At the r2SCAN level, TiPt5Be4 (space group #123) shows a sizes of spin moments (with spin-orbit coupling, Ti) of 0.60 μB.
At the r2SCAN level, WMo2MnB4 (space group Amm2) shows a sizes of spin moments (with spin-orbit coupling, Mn) of 2.63 μB and a net spin moment (with spin-orbit coupling) of 2.36 μB per formula unit.
According to r2SCAN+rVV10, CsRhUSe3 (space group #63) has a sizes of spin moments (with spin-orbit coupling, Rh) of 0.24 μB and a sizes of spin moments (with spin-orbit coupling, U) of 1.40 μB.
At the r2SCAN+rVV10 level, Rb3Ce2USe6 (space group #12) shows a sizes of spin moments (with spin-orbit coupling, Ce) of 1.04 μB, a sizes of spin moments (with spin-orbit coupling, U) of 2.51 μB and a net spin moment (with spin-orbit coupling) of 4.87 μB per formula unit.
According to r2SCAN, RbCm2F8 (space group #12) has a sizes of spin moments (with spin-orbit coupling, Cm) of 5.82 μB and a net spin moment (with spin-orbit coupling) of 12.63 μB per formula unit.
At the r2SCAN level, ZrTiTa2 (space group #216) shows a sizes of spin moments (with spin-orbit coupling, Zr) of 0.17 μB, a sizes of spin moments (with spin-orbit coupling, Ti) of 1.12 μB and a net spin moment (with spin-orbit coupling) of 1.38 μB per formula unit.
According to r2SCAN, MnNi12Sb3 (space group P4/mmm) has a sizes of spin moments (with spin-orbit coupling, Mn) of 3.66 μB and a net spin moment (with spin-orbit coupling) of 6.64 μB per formula unit.
According to r2SCAN+rVV10, RbNiPaTe3 (space group #11) has a sizes of spin moments (with spin-orbit coupling, Ni) of 0.11 μB, a sizes of spin moments (with spin-orbit coupling, Pa) of 0.19 μB and a net spin moment (with spin-orbit coupling) of 0.11 μB per formula unit.
At the r2SCAN+U level, KWF6 (space group #2) shows a sizes of spin moments (with spin-orbit coupling, W) of 0.43 μB and a net spin moment (with spin-orbit coupling) of 0.96 μB per formula unit.
According to r2SCAN, Zr6MnAu (space group #139) has a sizes of spin moments (with spin-orbit coupling, Mn) of 3.59 μB and a net spin moment (with spin-orbit coupling) of 2.48 μB per formula unit.
According to r2SCAN, GdCuPb (space group #194) has a sizes of spin moments (with spin-orbit coupling, Gd) of 7.17 μB.
At the r2SCAN+U level, Na2LiPuCl6 (space group #146) shows a sizes of spin moments (with spin-orbit coupling, Pu) of 4.54 μB and a net spin moment (with spin-orbit coupling) of 4.85 μB per formula unit.
At the r2SCAN+U level, MnNpF6 (space group #225) shows a sizes of spin moments (with spin-orbit coupling, Mn) of 4.25 μB and a sizes of spin moments (with spin-orbit coupling, Np) of 2.44 μB.
According to r2SCAN+rVV10, Tl3Ca2NpSe6 (space group C2/m) has a sizes of spin moments (with spin-orbit coupling, Np) of 2.49 μB.
At the r2SCAN level, K2PtPuO6 (space group #225) shows a sizes of spin moments (with spin-orbit coupling, Pu) of 0.00 μB and a net spin moment (with spin-orbit coupling) of 0.00 μB per formula unit.
At the r2SCAN+U level, Sr2CrSbO6 (space group #14) shows a sizes of spin moments (with spin-orbit coupling, Cr) of 2.43 μB.
According to r2SCAN, TiFe4Au (space group #216) has a sizes of spin moments (with spin-orbit coupling, Ti) of 1.16 μB, a sizes of spin moments (with spin-orbit coupling, Fe) of 2.71 μB and a net spin moment (with spin-orbit coupling) of 9.08 μB per formula unit.
At the r2SCAN level, FePtAl2 (space group #225) shows a sizes of spin moments (with spin-orbit coupling, Fe) of 1.77 μB.
At the r2SCAN+U level, YAcCr2O8 (space group #22) shows a sizes of spin moments (with spin-orbit coupling, Cr) of 0.78 μB and a net spin moment (with spin-orbit coupling) of 2.00 μB per formula unit.
At the r2SCAN level, AgSn(SO4)2 (space group R-3) shows a sizes of spin moments (with spin-orbit coupling, Sn) of 0.22 μB.
At the r2SCAN+U level, Tl3Mn2CrF9 (space group C2/m) shows a sizes of spin moments (with spin-orbit coupling, Mn) of 4.22 μB and a sizes of spin moments (with spin-orbit coupling, Cr) of 3.14 μB.
At the r2SCAN level, Ba3YIr2O9 (space group P-3m1) shows a sizes of spin moments (with spin-orbit coupling, Ir) of 0.56 μB and a net spin moment (with spin-orbit coupling) of 2.58 μB per formula unit.
According to r2SCAN, Sc3HfGa4 (space group #51) has a sizes of spin moments (with spin-orbit coupling, Hf) of 0.20 μB.
At the r2SCAN+rVV10 level, Cs2PaBr5F (space group #107) shows a sizes of spin moments (with spin-orbit coupling, Pa) of 0.71 μB and a net spin moment (with spin-orbit coupling) of 0.94 μB per formula unit.
According to r2SCAN+U+rVV10, Pb2Mn3O8 (space group #12) has a sizes of spin moments (with spin-orbit coupling, Mn) of 2.63 μB and a net spin moment (with spin-orbit coupling) of 8.99 μB per formula unit.
According to r2SCAN, Mn2RhIr6 (space group #12) has a sizes of spin moments (with spin-orbit coupling, Mn) of 3.54 μB.
According to r2SCAN, BaAlIrO6 (space group #149) has a sizes of spin moments (with spin-orbit coupling, Ir) of 0.63 μB.
According to r2SCAN, Rb2NaPuOF5 (space group #107) has a sizes of spin moments (with spin-orbit coupling, Pu) of 3.13 μB and a net spin moment (with spin-orbit coupling) of 3.86 μB per formula unit.
According to r2SCAN, MnNiIr6 (space group #123) has a sizes of spin moments (with spin-orbit coupling, Mn) of 3.27 μB, a sizes of spin moments (with spin-orbit coupling, Ni) of 0.96 μB, a sizes of spin moments (with spin-orbit coupling, Ir) of 0.33 μB and a net spin moment (with spin-orbit coupling) of 0.26 μB per formula unit.
According to r2SCAN, NaSrAmWO6 (space group #8) has a sizes of spin moments (with spin-orbit coupling, Am) of 5.25 μB and a net spin moment (with spin-orbit coupling) of 5.84 μB per formula unit.
According to r2SCAN, Sc9HfZr2 (space group P4/mmm) has a sizes of spin moments (with spin-orbit coupling, Hf) of 0.50 μB.
According to r2SCAN+rVV10, Cr3VTe8 (space group #2) has a sizes of spin moments (with spin-orbit coupling, Cr) of 2.93 μB, a sizes of spin moments (with spin-orbit coupling, V) of 1.47 μB, a sizes of spin moments (with spin-orbit coupling, Te) of 0.18 μB and a net spin moment (with spin-orbit coupling) of 8.74 μB per formula unit.